DFT results

formula  space group  method  fall of the electrons' velocity between the field of its maximum and twice that field [%]  maximum drift velocity of electrons [10⁷ cm/s]  field at which electrons reach 90% of their maximum velocity [kV/cm]  electron mobility along the field by Monte Carlo [cm²/(V s)]  field at the electrons' peak velocity [kV/cm]  mean energy of electrons at 100 kV/cm [eV]
Cu2MgSiS4  Pmn21  ensemble Monte Carlo (on r2SCAN's valleys corrected by HSE06)  23  1.18  34  520  50  0.212